We ran GFN1-xTB (tight binding) on the cobalt silicide CoSi in Fm-3m and found that its unit cell volume is 104.3 Å³ and its number of formula units Z is 4.

We ran HSE06 on the barium strontium titanium oxide BaSrTi2O6 in P4/mmm and found that its unit cell volume (10 atoms) is 121.9 Å³.

When the zirconium zinc oxide Zr4Zn2O in Pbam is calculated with r²SCAN, the unit cell volume (Z = 2) is 260.5 Å³.

We ran vdW-DF-cx on intermetallic CoAgNi in P3m1 (remark: doubtful) and found that its unit cell volume is 38.59 Å³ and its number of formula units Z is 1.

We ran PBE+D3(BJ) on AsNbS4 in Cm and found that its unit cell volume is 240.0 Å³, its number of atoms in the cell is 12 and its volume per atom is 20.00 Å³.

We ran r2SCAN+rVV10 on the sodium copper selenide Na3Cu4Se4 in C2/m and found that its unit cell volume (22 atoms) is 423.3 Å³.

We ran PBEsol on the magnesium lead sulfide MgPbS2 in C2/m and found that its unit cell volume (24 atoms) is 518.8 Å³ and its volume per atom is 21.62 Å³.

When intermetallic Lu2Y2ThIn3 in Cmcm is calculated with r²SCAN, the unit cell volume (32 atoms) is 916.5 Å³.

We ran PBEsol on Y4LiZn in P4/mmm and found that its unit cell volume is 155.1 Å³ and its number of formula units Z is 1.

We ran r²SCAN on Mn3TeO6 in R-3 and found that its unit cell volume (hexagonal axes) is 725.9 Å³ and its number of formula units Z is 6.

When CuAu-I-type Ga2AsSb is calculated with PET-OMat-S (machine-learned potential), the unit cell volume is 107.5 Å³, the number of formula units Z is 1 and the volume per atom is 26.87 Å³.

We ran PBE on face-centered cubic Hf and found that its unit cell volume (4 atoms) is 90.32 Å³.

We ran r2SCAN+rVV10 on HgTeI in C2/m and found that its unit cell volume is 441.2 Å³ and its number of atoms in the cell is 12.

When MgZnSe2 in P-4m2 is calculated with r²SCAN, the unit cell volume is 97.69 Å³ and the number of atoms in the cell is 4.

We ran r²SCAN on the cadmium mercury zinc telluride Cd4HgZnTe6 in P3m1 and found that its unit cell volume is 410.4 Å³ and its number of formula units Z is 1.

We ran WC on Rb2Cu3S4 in Fmmm and found that its unit cell volume is 834.6 Å³ and its number of formula units Z is 4.

When FeNi3 in Pmmm is calculated with EAM (force field), the unit cell volume (4 atoms) is 44.28 Å³ and the volume per atom is 11.07 Å³.

We ran PBEsol on Ti5Ni3Pd3Al in Imm2 and found that its unit cell volume (Z = 2) is 333.2 Å³ and its volume per atom is 13.88 Å³.

When Pb5Se3Te2 in R-3m is calculated with r²SCAN, the unit cell volume (hexagonal axes) is 945.9 Å³, the number of formula units Z is 3 and the volume per atom is 31.53 Å³.

When Hg3Sb2AsP3 in P31m is calculated with r2SCAN+rVV10+SOC, the unit cell volume (9 atoms) is 237.7 Å³ and the volume per atom is 26.41 Å³.

We ran PBE on intermetallic TiTaRu2 in P4/mmm and found that its unit cell volume (4 atoms) is 61.23 Å³.

When the yttrium scandium nitride YSc2N3 in P-3m1 is calculated with PBE, the unit cell volume (6 atoms) is 75.50 Å³.

We ran PBEsol+D3 on Zn3Mg3Se4O2 in R32 and found that its unit cell volume (hexagonal axes) is 693.9 Å³, its number of atoms in the cell is 36 and its volume per atom is 19.27 Å³.

We ran PET-OMat-S (machine-learned potential) on CuAl in Pm-3m and found that its unit cell volume is 26.36 Å³ and its number of formula units Z is 1.